Simulation summary

crystal  space group  method  remark  magnetic moment [μB per formula unit]
spinel CoRh2O4  -  r²SCAN  -  0.00
Co3Pd2  P4/mmm  PBEsol+SOC  another spin order may be lower  6.13
Na3GeTe3  P2_1/c, monoclinic  r²SCANh  -  0.00
YTi2Fe9  R-3m, rhombohedral  r²SCAN  -  17.60
ThFe5  P6/mmm  GGA-PBE  -  10.17
YMn7O12  Im-3, cubic  r²SCAN  -  28.0
CeAgCd2  Fm-3m  r²SCAN  -  0.00
NaSrNi2N2  Pmmm, orthorhombic  r²SCAN+rVV10  -  0.00